{"compound": "Ba4Co6F19", "space_group": "C2", "method": "r²SCAN+U", "vibrational free energy at 50 K [meV/atom]": 42, "vibrational free energy at 100 K [meV/atom]": 40, "vibrational free energy at 200 K [meV/atom]": 25, "vibrational free energy at 298 K [meV/atom]": 1, "vibrational free energy at 600 K [meV/atom]": -113, "vibrational free energy at 1000 K [meV/atom]": -322}
{"compound": "tetragonal Eu2GeMoO8", "space_group": "I-4, no. 82", "method": "r²SCAN shifted to the HSE06 gap", "E_onset (direct absorption, α = 1/μm) [eV]": 3.10, "calculated absorption onset relative to the band gap [eV]": 0.03, "E_onset (direct absorption, α = 10/μm) [eV]": 3.23, "α at 589 nm (direct transitions only) [per μm]": 0.00, "theoretical maximum power conversion efficiency of a 0.5 μm thick solar cell from direct absorption [%]": 3.5}
{"compound": "orthorhombic Ag2PSe3", "space_group": "P2_12_12_1, no. 19", "system": "vacant selenium site (Va_Se), Wyckoff position 4a (0.24, 0.2, 0.79)", "method": "r²SCAN with HSE06 band edges", "luminescence band width at 300 K for capture of a hole by the defect with charge -2 [eV]": 0.32}
{"compound": "orthorhombic AgCu3O4", "space_group": "Cmmm, no. 65", "method": "r2SCAN meta-GGA", "shear modulus of elasticity [GPa]": 21, "elastic modulus (E) [GPa]": 60}
{"compound": "Sr4Bi6O19", "space_group": "I23", "method": "r2SCAN meta-GGA", "ρ_calc [g/cm3]": 6.91, "energy above the convex hull of competing phases [meV/atom]": 66, "cohesive energy (E_coh) [eV/atom]": 4.17}
{"compound": "tetragonal Rb2NbO3F", "space_group": "I4mm, no. 107", "method": "GGA-PBEsol", "hole effective mass mh* harmonically averaged over directions [m_e]": 1.649}
{"compound": "Ta5GaP2", "space_group": "I4/mcm", "method": "r2SCAN meta-GGA", "remark": "metallic, and in good metals electrons carry most of the heat", "bulk modulus divided by modulus of rigidity": 1.82, "longitudinal sound velocity [km s⁻¹]": 5.24, "vt [km s⁻¹]": 2.95, "vm [km s⁻¹]": 3.28, "Debye characteristic temperature [K]": 391, "κph,min [W m-1 K-1]": 0.99}
{"compound": "FeZn", "space_group": "P4/mmm", "system": "(110) surface, 7.1 Å film", "method": "r²SCAN+rVV10", "work function [eV]": 4.44}